Simulation summary

PBEsol, harmonic predicts that tetragonal ZrNi2P2 in I4/mmm has a highest phonon frequency calculated with PBEsol of 455 cm^-1, a PBEsol minimum phonon frequency ω_min (negative if imaginary, otherwise set to 0) of 0 cm^-1, a lowest Γ-point optical phonon frequency (PBEsol, negative if imaginary) of 159 cm^-1 and a vibrational heat capacity at 298 K from PBEsol harmonic phonon calculations of 110.0 J/(mol K).
PBEsol, harmonic predicts that cubic K2LiVF6 in Fm-3m has a highest phonon frequency calculated with PBEsol of 581 cm^-1, a PBEsol minimum phonon frequency ω_min (negative if imaginary, otherwise set to 0) of 0 cm^-1, a lowest Γ-point optical phonon frequency (PBEsol, negative if imaginary) of 81 cm^-1 and a vibrational heat capacity at 298 K from PBEsol harmonic phonon calculations of 219 J/(mol K).
PBEsol, harmonic gives K2LiCrF6 in Fm-3m a highest phonon frequency calculated with PBEsol of 590 cm^-1, a PBEsol minimum phonon frequency ω_min (negative if imaginary, otherwise set to 0) of 0 cm^-1, a lowest Γ-point optical phonon frequency (PBEsol, negative if imaginary) of 88 cm^-1 and a vibrational heat capacity at 298 K from PBEsol harmonic phonon calculations of 216 J/(mol K).